Computed values

NiZnInBi in P3m1 was studied in MACE-MPA-0 (machine-learned potential), where its cell volume V (4 atoms) equals 83.79 Å³.
Within rVV10, Ge₄Se₃S in R3m, rhombohedral is found to have a cell volume V (hexagonal axes) of 577.2 Å³ and a number of formula units Z of 3.
Within r2SCAN+rVV10, Rb2AuF in Pnma is found to have a cell volume V (Z = 4) of 488.6 Å³.
NbTaSrBa₃O₉ in P3m1, trigonal was studied in DFT-r2SCAN, where its cell volume V equals 234.0 Å³ and its number of atoms in the cell equals 15.
Within MACE-MPA-0 (machine-learned potential), AlPtTa₆ in Pm3̄, cubic is found to have a cell volume V of 137.1 Å³, a number of formula units Z of 1 and a volume per atom of 17.14 Å³.
Within DFT-PBEsol, Au₂NaCs₃AsP in Pm, monoclinic (remark: doubtful: it relaxed to a cell whose proportions differ from the given one's by over 8%) is found to have a cell volume V of 286.2 Å³ and a number of formula units Z of 1.
PbCsGeO₃F in P6̄m2, hexagonal was studied in r2SCAN-L, where its cell volume V equals 148.1 Å³, its number of formula units Z equals 1 and its volume per atom equals 21.16 Å³.
Within DFT-PBEsol, AlRuCoNb₂ in C2/c, monoclinic is found to have a cell volume V (Z = 4) of 301.5 Å³.
Within rVV10, MnGeSe₄ in P2/m, monoclinic is found to have a cell volume V of 136.4 Å³, a number of formula units Z of 1 and a volume per atom of 22.73 Å³.
Au₂GdSi₂ in I4/mmm, tetragonal was studied in DFT-PBE, where its cell volume V (Z = 2) equals 189.1 Å³ and its volume per atom equals 18.91 Å³.
Within DFT-r2SCAN, Pd2InSb in P21/c is found to have a cell volume V of 313.1 Å³ and a number of formula units Z of 4.
CaMn2O5 in Pmmn was studied in DFT-PBEsol, where its cell volume V (16 atoms) equals 180.2 Å³.
Within DFT-HSE06, HgGeF₆ in R3̄, rhombohedral is found to have a cell volume V (hexagonal axes) of 352.3 Å³ and a number of atoms in the cell of 24.
CsLa2CuSe4 in Cmcm was studied in DFT-r2SCAN, where its cell volume V (32 atoms) equals 976.3 Å³.
Within rVV10, PPbF₇ in P1̄, triclinic is found to have a cell volume V of 228.2 Å³, a number of atoms in the cell of 18 and a volume per atom of 12.68 Å³.
Within DFT-PBEsol, LaAg₂Ca in Immm, orthorhombic is found to have a cell volume V (8 atoms) of 202.0 Å³ and a volume per atom of 25.25 Å³.
CaYIrRh3 in R3m was studied in vdW-DF-cx, where its cell volume V (hexagonal axes) equals 313.4 Å³ and its number of atoms in the cell equals 18.
Within MACE-MPA-0 (machine-learned potential), Al₂AsBi in R3m, rhombohedral is found to have a cell volume V (hexagonal axes) of 334.1 Å³ and a number of formula units Z of 3.
Zr2TiPdSi4 in Pm was studied in PET-MAD-S 1.6 (machine-learned potential), where its cell volume V equals 132.3 Å³ and its number of formula units Z equals 1.
VCrTe₄ in C2/m, monoclinic was studied in r2SCAN+rVV10, where its cell volume V equals 310.8 Å³, its number of atoms in the cell equals 12 and its volume per atom equals 25.90 Å³.
Within DFT-PBEsol, SnSc₃O in P4/mbm, tetragonal is found to have a cell volume V (Z = 2) of 170.2 Å³.
LiYAlSi2 in Imm2 was studied in PET-OMat-S (machine-learned potential), where its cell volume V equals 191.9 Å³, its number of formula units Z equals 2 and its volume per atom equals 19.19 Å³.
Sc2InCl4F3 in P2/m was studied in r2SCAN+rVV10, where its cell volume V equals 230.5 Å³ and its number of atoms in the cell equals 10.
hcp Zr was studied in DFT-PBE (remark: doubtful), where its cell volume V equals 46.80 Å³ and its number of atoms in the cell equals 2.